SrSnO3(010) on top of cubic SrZrO3(100) | r2SCAN+rVV10 with HSE06 band edges | valence offset (film less substrate) -0.372 eV | conduction offset (film less substrate) -1.65 eV
Ibam SiS2(100) on P-3m1 Ge2Sb2Te5(0001) | r2SCAN+rVV10 with HSE06 band edges | valence offset (film less substrate) -2.30 eV | conduction offset (film less substrate) 1.24 eV
CaF2(110) on top of BiFeO3(11-20) | r2SCAN+rVV10 with HSE06 band edges | valence offset (film less substrate) -3.11 eV | conduction offset (film less substrate) 3.00 eV
AlAs(110) on top of Si(100), lattice match 2 | r2SCAN+rVV10 with HSE06 band edges | valence offset (film less substrate) -0.599 eV | conduction offset (film less substrate) 0.265 eV
CdGeAs2(110) on top of AlInP2(112) [zincblende (110)] | HSE06 (remark: not checked against measurements) | valence offset (film less substrate) 0.67 eV | conduction offset (film less substrate) -1.06 eV
CrN(100) on top of MgF2(101) | r2SCAN+rVV10 with HSE06 band edges | valence offset (film less substrate) 5.83 eV | conduction offset (film less substrate) -2.19 eV
GaPO4(10-10) on top of trigonal SiO2(10-10), lattice match 3 | r2SCAN+rVV10 with HSE06 band edges | valence offset (film less substrate) -1.06 eV | conduction offset (film less substrate) -2.21 eV
SiO2(100) [P41212] on top of In4Se3(010) | r2SCAN+rVV10 with HSE06 band edges | valence offset (film less substrate) -3.53 eV | conduction offset (film less substrate) 3.40 eV